Calculated properties

BaSrMo2O8 [I-4] by LAK (remark: doubtful: it includes the strain energy of another functional's geometry) => energy relative to the composition-weighted average of BaMoO4 and SrMoO4 in their I41/a forms 10.06 meV per atom